DFT results

## Sr6Y2Ga4O15 in C2, Mg on Ga's site, site 4c at 0.19 0.07 0.76
r2SCAN with HSE06 band edges results
ZPL (e⁻ capture at q = 0): 4.19 eV
relaxation energy for electron capture in charge state 0: 1.35 eV
⟨ħω⟩ (e⁻ capture, initial q = 0): 53 meV
classical barrier for electron capture by multiphonon emission at a center of charge 0: 1.48 eV
photoluminescence peak energy for radiative recombination of a conduction-band electron with the defect in charge state 0: 2.83 eV
spectral width of the emission at T = 300 K (e⁻ capture, initial q = 0): 0.72 eV

## ScFeGe in I4/mmm
r2SCAN results
magnetization M: 0.0 Bohr magnetons per atom

## BaSrSe2O6 in R-3, uniaxially strained by +1% along [1-100]
r2SCAN results
softest optical mode frequency at q = 0 (negative if unstable): 73.17 1/cm
mean clamped-ion dielectric constant: 3.020
isotropically averaged refractive index n(λ → ∞): 1.738

## Pb2O3 in P21/c, at 300 K
r2SCAN results
κph: 2.0 W/mK
isotopically pure lattice thermal conductivity: 2.0 W/mK
κL at 100 nm grain size: 1.6 W/mK
lattice heat diffusivity: 0.87 mm²/s
volumetric heat capacity at constant volume: 2.28 MJ/(m³ K)
heat-capacity-weighted anharmonic linewidth (% of frequency): 3.6

## BaPbSO6 in P312
LDA results
remark: without LO-TO splitting
highest-frequency Γ mode without LO–TO splitting: 717 1/cm

## Ca2Ag3Zn4Al in P-4m2
r2SCAN results
Ca-site Vzz: 1.44 ×10²¹ V/m²
ηQ(Ca): 0.04
Ca quadrupolar coupling magnitude: 1.42 MHz
highest Ca NQR frequency: 0.305 MHz
Al-site Vzz: -1.09 ×10²¹ V/m²
ηQ(Al): 0.00

## BaZn2(PO4)2 in P21/c
r2SCAN results
ΔHf: -2.5 eV/atom

## LiAg2TaSe4 in I-4, -4.5% uniaxial strain along [100], other dimensions held
r2SCAN results
remark: doubtful
electron band mass: 0.77 m_e

## NiSi on Si(100), with interfacial As
r2SCAN with HSE06 band edges results
remark: this method failed its lab check
n-type Schottky barrier height: 0.40 eV
p-type Schottky barrier height: 0.72 eV

## TaNbMoSi6 in P3112
r2SCAN results
volume: 14 Å³ per atom

## TlLaSiS4 in P21
r2SCAN+rVV10 results
electron DOS effective mass: 1.0 m_e
effective density of states in the conduction band at 300 K: 2.6e+19 per cm³
energy offset of the second conduction band from the first: 0.49 eV
hole mass: 1.1 m_e
hole density-of-states effective mass: 4.8 m_e
valence band effective density of states Nv at 300 K: 2.6e+20 per cm³

## GaSb/ZnMgTe (Zn content 87.5%) interface, coherently strained to (110)-oriented InAs
HSE06 + SOC results
Ev(GaSb) - Ev(Zn0.875Mg0.125Te): 0.872 eV
calculated band gap Eg of GaSb: 0.619 eV
calculated band gap Eg of Zn0.875Mg0.125Te: 2.029 eV

## LuCuAl in P-62m
r2SCAN results
real part of the dielectric constant at a wavelength of 633 nm: -2.5
imaginary part of the relative permittivity at 633 nm: 18

## BaSr5SSe3Te2 in Cm, uniaxially strained by -1.6% along [100]
DD-RSH-CAM results
calculated energy gap: 3.2 eV

## PtCo in R-3m, on the lattice of PtRu
LDA+SOC results
magnetization M: 1.0 Bohr magnetons per atom
experimental value: unstrained PtCo (tetragonal, P4/mmm): saturation moment per atom 1.18 μB

## Cu2ZnGeSe2S2 in Fmm2, p-type transport
r2SCAN + SOC results
remark: The undoped crystal's own electrons and holes change the coefficient by 10 μV/K or more up to 10¹⁸ per cm³ at 600 K and up to 10¹⁹ at 900 K, and the second set's often at heavier doping and lower temperature too. Those values, of which some even have their sign reversed, hang on the gap, and on giving electrons and holes the same relaxation time. r2SCAN usually makes a gap too narrow. HSE06 gives these bands a gap of 1.13 eV
highest power factor normalised by the relaxation time at 300 K with a Seebeck coefficient of magnitude no less than 100 microvolts per K: 9.1 ×10¹⁰ W/(m K² s)